DFT results

We ran r²SCAN on yttrium germanide (Y4Ge7) (space group C2221) and found that its ΔE_hull is 15 meV/atom, its atomization energy per atom is 4.70 eV per atom, its density of states at the Fermi energy is 0.29 per eV per atom, its bare Sommerfeld coefficient is 7.6 mJ/(mol K²) and its D_calc is 6.11 g/cm3.
When Sr2RhAu3Sn4 (space group P-4m2) is calculated with r²SCAN, the ΔE_hull is 52 meV/atom, the atomization energy per atom is 3.82 eV per atom, the density of states at the Fermi energy is 0.50 per eV per atom, the bare Sommerfeld coefficient is 11.7 mJ/(mol K²), the D_calc is 9.13 g/cm3 and the E_form (SOC) is -0.594 eV per atom.
We ran r²SCAN on the V-Rh-Zn-In compound VRh4Zn2In (space group P4/mmm) and found that its ΔE_hull is 17 meV/atom, its atomization energy per atom is 4.48 eV per atom, its density of states at the Fermi energy is 0.32 per eV per atom, its bare Sommerfeld coefficient is 6.00 mJ/(mol K²) and its D_calc is 10.41 g/cm3.
We ran r²SCAN on copper niobium telluride (CuNb2Te4) (space group Pm) and found that its ΔE_hull is 33 meV/atom, its atomization energy per atom is 4.14 eV per atom, its density of states at the Fermi energy is 0.44 per eV per atom, its bare Sommerfeld coefficient is 7.28 mJ/(mol K²), its D_calc is 7.23 g/cm3 and its E_form (SOC) is -0.441 eV per atom.